Q: What does r2SCAN+rVV10 give for amorphous Se0.5Te0.34Ge0.16 (remark: a learned potential made the glass; its conductivities tend to be high)?
A: The κ_min (Cahill-Pohl, 300 K) is 0.24 W/mK, the high-T Cahill-Watson-Pohl minimum thermal conductivity is 0.24 W/mK, the longitudinal sound velocity is 2.12 km s⁻¹ and the shear-wave velocity VS is 1.16 km s⁻¹.

Task: estimate the r2SCAN+rVV10 result for amorphous Se0.57Sb0.38S0.05 (remark: a learned potential made the glass; its conductivities tend to be high).
Answer: κ_min (Cahill-Pohl, 300 K) 0.28 W/mK, high-T Cahill-Watson-Pohl minimum thermal conductivity 0.28 W/mK, longitudinal sound velocity 2.37 km s⁻¹ and shear-wave velocity VS 1.25 km s⁻¹

Task: estimate the r2SCAN+rVV10 result for amorphous Al0.55Hf0.18La0.16Ti0.11O1.65 (remark: a learned potential made the glass).
Answer: κ_min (Cahill-Pohl, 300 K) 1.1 W/mK, high-T Cahill-Watson-Pohl minimum thermal conductivity 1.3 W/mK, longitudinal sound velocity 5.88 km s⁻¹ and shear-wave velocity VS 3.14 km s⁻¹

Q: What does r2SCAN+rVV10 give for amorphous hafnium lanthanum zirconium oxynitride (Hf0.53La0.38Zr0.09O0.982N0.552) (remark: a learned potential made the glass)?
A: The κ_min (Cahill-Pohl, 300 K) is 0.78 W/mK, the high-T Cahill-Watson-Pohl minimum thermal conductivity is 0.85 W/mK, the longitudinal sound velocity is 4.53 km s⁻¹ and the shear-wave velocity VS is 2.35 km s⁻¹.

Task: estimate the r2SCAN+rVV10 result for amorphous Si0.61Li0.25B0.14O1.55 (remark: a learned potential made the glass).
Answer: κ_min (Cahill-Pohl, 300 K) 1.1 W/mK, high-T Cahill-Watson-Pohl minimum thermal conductivity 1.3 W/mK, longitudinal sound velocity 5.59 km s⁻¹ and shear-wave velocity VS 3.41 km s⁻¹

Q: What does r2SCAN+rVV10 give for amorphous indium tin gallium oxide (Sn/(In+Sn+Ga) = 0.29, Ga/(In+Sn+Ga) = 0.07) (remark: a learned potential made the glass)?
A: The κ_min (Cahill-Pohl, 300 K) is 0.91 W/mK, the high-T Cahill-Watson-Pohl minimum thermal conductivity is 1.0 W/mK, the longitudinal sound velocity is 5.09 km s⁻¹ and the shear-wave velocity VS is 2.55 km s⁻¹.

Q: What does r2SCAN+rVV10 give for amorphous Te0.49Se0.3Si0.21 (remark: a learned potential made the glass; its conductivities tend to be high)?
A: The κ_min (Cahill-Pohl, 300 K) is 0.23 W/mK, the high-T Cahill-Watson-Pohl minimum thermal conductivity is 0.23 W/mK, the longitudinal sound velocity is 2.11 km s⁻¹ and the shear-wave velocity VS is 1.13 km s⁻¹.

Task: estimate the r2SCAN+rVV10 result for amorphous Se0.55As0.33Ga0.12 (remark: a learned potential made the glass; its conductivities tend to be high).
Answer: κ_min (Cahill-Pohl, 300 K) 0.30 W/mK, high-T Cahill-Watson-Pohl minimum thermal conductivity 0.30 W/mK, longitudinal sound velocity 2.39 km s⁻¹ and shear-wave velocity VS 1.32 km s⁻¹

Task: estimate the r2SCAN+rVV10 result for amorphous Zr0.43Ta0.34Hf0.23O2.17 (remark: a learned potential made the glass).
Answer: κ_min (Cahill-Pohl, 300 K) 0.91 W/mK, high-T Cahill-Watson-Pohl minimum thermal conductivity 1.0 W/mK, longitudinal sound velocity 4.86 km s⁻¹ and shear-wave velocity VS 2.54 km s⁻¹

Task: estimate the r2SCAN+rVV10 result for amorphous Ge0.4Te0.39As0.21 (remark: a learned potential made the glass; its conductivities tend to be high).
Answer: κ_min (Cahill-Pohl, 300 K) 0.33 W/mK, high-T Cahill-Watson-Pohl minimum thermal conductivity 0.34 W/mK, longitudinal sound velocity 2.74 km s⁻¹ and shear-wave velocity VS 1.52 km s⁻¹

Task: estimate the r2SCAN+rVV10 result for amorphous Ta0.58Ge0.25Zn0.09Al0.08O2.16 (remark: a learned potential made the glass).
Answer: κ_min (Cahill-Pohl, 300 K) 0.78 W/mK, high-T Cahill-Watson-Pohl minimum thermal conductivity 0.84 W/mK, longitudinal sound velocity 4.07 km s⁻¹ and shear-wave velocity VS 2.28 km s⁻¹

Q: What does r2SCAN+rVV10 give for amorphous Si0.6Sr0.24Ca0.16O1.6 (remark: a learned potential made the glass)?
A: The κ_min (Cahill-Pohl, 300 K) is 0.93 W/mK, the high-T Cahill-Watson-Pohl minimum thermal conductivity is 1.0 W/mK, the longitudinal sound velocity is 5.24 km s⁻¹ and the shear-wave velocity VS is 2.93 km s⁻¹.